Simulation summary

Ti₂PdBi in I4/mmm, #139
functional: r²SCAN
mass density: 7.64 g/cc
cohesive energy per atom: 4.12 eV atom⁻¹
DOS at E_F: 0.763 per eV per atom

CuPtMo₂S₆ in C2/m, #12
functional: r2SCAN+rVV10
mass density: 6.14 g/cc
formation energy ΔE_cp relative to the most competing phases: 42 meV atom⁻¹
cohesive energy per atom: 4.79 eV atom⁻¹
DOS at E_F: 0.27 per eV per atom

melt-quenched amorphous S₇₇As₂₃
functional: r2SCAN+rVV10
remark: a learned potential made the glass
ρ: 2.61 g/cc

GaB₄As₃Sb₂ in R3m, #160
functional: r²SCAN
mass density: 5.359 g/cc
mean nearest-neighbour (NN) spacing: 2.157 angstrom
a-axis length: 3.413 angstrom
lattice constant c: 53.55 angstrom
average B-site bond length (4 nearest neighbors): 2.126 angstrom

La₆FeSn₂ in Fm-3m, #225
functional: r²SCAN
mass density: 6.73 g/cc
formation energy ΔE_cp relative to the most competing phases: 30 meV atom⁻¹
cohesive energy per atom: 4.33 eV atom⁻¹
DOS at E_F: 0.66 per eV per atom

NaTiVTe4 in P1
functional: r2SCAN+rVV10
mass density: 5.26 g/cc

Na₂Si₂O₅ in I4₁, #80
functional: r²SCAN
mass density: 2.46 g/cc
cohesive energy per atom: 5.55 eV atom⁻¹
experiment: Na2Si2O5 (amorphous): density 2.49 g/cm³

SrInO₂(NO₂) in P2₁/c, #14
functional: r²SCAN
mass density: 4.80 g/cc
formation energy ΔE_cp relative to the most competing phases: 85 meV atom⁻¹
cohesive energy per atom: 4.57 eV atom⁻¹

BaInF₅ in P2₁/c, #14
functional: r²SCAN
mass density: 5.07 g/cc
formation energy ΔE_cp relative to the most competing phases: 21 meV atom⁻¹
cohesive energy per atom: 4.69 eV atom⁻¹

melt-quenched amorphous Hf₀.₈₁Zr₀.₁₉O₂
functional: r2SCAN+rVV10
remark: a learned potential made the glass
ρ: 8.666 g/cc
tensile modulus: 148.603 GPa
average cation coordination: 6.495
bond length averaged over all bonds: 2.113 angstrom
formation energy per atom: -3.705 eV atom⁻¹

Co₃AlO₆ in R3, #146
functional: r²SCAN
mass density: 5.88 g/cc
formation energy ΔE_cp relative to the most competing phases: 21 meV atom⁻¹
cohesive energy per atom: 5.28 eV atom⁻¹

Ga₂Se₃S₂ in Cm, #8
functional: HSE06
mass density: 4.234 g/cc
mean nearest-neighbour (NN) spacing: 2.351 angstrom
a-axis length: 10.48 angstrom
b-axis lattice constant: 6.312 angstrom
lattice constant c: 7.353 angstrom
β (conventional cell): 134.8 degrees